Calculated properties

Formula & Space group & Theory & Result \\
\hline
potassium nitrate phase II & - & r2SCAN+D3 & unit-cell volume 302.6 Å³; number of atoms in the cell 20; volume per atom 15.13 Å³ \\
K$_2$EuSiSe$_5$ & P2$_1$/c & B3LYP & conventional cell volume 1140 Å³; number of atoms in the cell 36; volume per atom 31.68 Å³ \\
Sc$_{23}$SnSe$_{24}$S$_{24}$ & P$\bar{1}$ & r²SCAN & unit-cell volume 3118 Å³; number of formula units Z 2; volume per atom 21.65 Å³ \\
In$_5$BN$_6$ & P31m & LDA & unit cell volume 156.5 Å³; number of formula units Z 1 \\
Fe$_3$N$_2$ & Pnma & r²SCAN & volume of the conventional unit cell 180.1 Å³; number of atoms in the cell 20 \\
Cs2InScS4 & P-3m1 & LDA & cell volume V (Z = 1) 196.9 Å³ \\
SnGe$_3$S$_2$Se$_2$ & Cm & PET-OMat-S (machine-learned potential) & unit cell volume (16 atoms) 378.5 Å³ \\
TaAsS & Immm & r2SCAN+rVV10 & unit-cell volume (Z = 4) 208.8 Å³ \\
InAl$_3$AsPSb$_2$ & Pmm2 & PET-MAD-S 1.6 (machine-learned potential) & unit cell volume 213.3 Å³; number of formula units Z 1 \\
CuGaSn & F$\bar{4}$3m & LDA & conventional cell volume 216.6 Å³; number of atoms in the cell 12; volume per atom 18.05 Å³ \\
Sr$_2$Ni$_2$Si$_5$Ge & Amm2 & optB88-vdW & unit cell volume 357.1 Å³; number of atoms in the cell 20 \\
Y$_{11}$Ta$_5$O$_{28}$ & C2/m & r²SCAN & volume of the unit cell 1137 Å³; number of formula units Z 2; volume per atom 12.92 Å³ \\
Hf$_2$O & P4$_2$/mnm & r2SCAN+SOC & unit-cell volume (6 atoms) 92.30 Å³; volume per atom 15.38 Å³ \\
Li4RhOsO6 & C2 & r²SCAN & unit cell volume (24 atoms) 217.0 Å³ \\
Cd$_2$Hg$_2$ZnSe$_5$ & R3m & Stillinger-Weber (force field) & unit-cell volume (hexagonal axes, 30 atoms) 802.7 Å³; volume per atom 26.76 Å³ \\
CsNaIn2O4 & R-3m & r2SCANh & cell volume V (hexagonal axes) 348.0 Å³; number of formula units Z 3 \\
Cs3NbO8 & I-42m & r²SCAN & conventional cell volume (Z = 2) 458.1 Å³ \\
Cd2OTe & I-42d & HSE & volume of the unit cell (Z = 4) 381.0 Å³; volume per atom 23.81 Å³ \\
A15 V$_3$Au & - & HSE03 & conventional cell volume (Z = 2) 112.4 Å³; volume per atom 14.05 Å³ \\
Co$_3$Zn$_3$C & Fd$\bar{3}$m & GGA-PBEsol & cell volume 1168 Å³; number of formula units Z 16 \\
Ti$_6$Mn$_4$FeRu & I4/mmm & PET-OMat-S (machine-learned potential) & unit cell volume (Z = 2) 323.2 Å³ \\
Y$_2$AlAg & Fm$\bar{3}$m & PET-OMAD-S (machine-learned potential) & cell volume V (16 atoms) 370.0 Å³; volume per atom 23.13 Å³ \\
Cs$_2$Ag$_2$TiS$_4$ & P4$_2$/mcm & optB86b-vdW & conventional cell volume 488.3 Å³; number of formula units Z 2 \\
rhombohedral antimony & - & optB88-vdW & cell volume (hexagonal axes, 6 atoms) 198.3 Å³ \\